DFT results

Calculations on SnTaNbO6 (Cm) with r2SCAN+rVV10 (remark: has imaginary modes) yield a most negative phonon frequency of -123 cm⁻¹, a largest phonon frequency in the Brillouin zone of 873 cm⁻¹ and a zone-center wavenumber νLO of the highest longitudinal mode of 867 cm⁻¹. With r2SCAN-L, we obtain for hexagonal TiNbCAs (P-6m2) a V/N of 14 Å^3/atom. With r2SCAN+rVV10, we obtain for NbSeI (R3m) a dE_g/dP of -41.8 meV/GPa, a calculated volume deformation potential of the band gap aV of 1.92 eV, a calculated direct band gap deformation potential ∂Eg,dir/∂ln V of 0.70 eV, a d ln M/d ln V of 0.56 and a bulk modulus B of 45.9 GPa. With r2SCAN+rVV10, we obtain for tetragonal BeSnSb2 (I-42d) (temperature: 600 K) an a-axis lattice thermal conductivity of 9.3 W/(m·K), a lattice thermal conductivity along the b axis of 9.3 W/(m·K) and a κ_lat (c axis) of 8.2 W/(m·K).